Computed values

Pnnm Pd2B(010) on Fm-3m CaTe(100) by r²SCAN+rVV10 (remark: this method failed a lab check: work of separation) -> work of separation 1.12 J/m²
CuAu3 (111) grown on Th3N4 (0001) by r²SCAN+rVV10 (remark: this method failed a lab check: work of separation) -> work of separation 1.37 J/m²
LiCl (100) grown on Ca4Sb2O (001) by r²SCAN+rVV10 -> work of separation 0.341 J/m², shortest distance across 2.82 Å, interface dipole -0.538 eV
In(101) on ZrSiO4(101) (zircon structure) by r²SCAN+rVV10 (remark: this method failed a lab check: a work of adhesion's change between two substrates) -> work of separation 0.890 J/m², work of adhesion (at most twice the metal's surface energy) 0.886 J/m²
YScO3 (001) grown on GaAs (110) by r²SCAN+rVV10 -> work of separation 1.48 J/m², shortest distance across 1.94 Å, interface dipole -0.95 eV
Os (0001)/TaN-terminated Ta2N (11−21) (ε-Fe2N structure) interface by r²SCAN+rVV10 -> work of separation 5.16 J/m², work of adhesion (at most twice the metal's surface energy) 5.16 J/m², contact angle 65 degrees, spacing 2.18 Å
P21/c Ca3WO6(001) on Amm2 BaTiO3(100) by r²SCAN+rVV10 -> work of separation 2.97 J/m², shortest distance across 1.82 Å, interface dipole -1.81 eV
Pb2ZrTiO6 (110) [perovskite (100)] grown on SrTiO3 (110) by r²SCAN+rVV10 -> work of separation 1.18 J/m², shortest distance across 1.85 Å, interface dipole -0.169 eV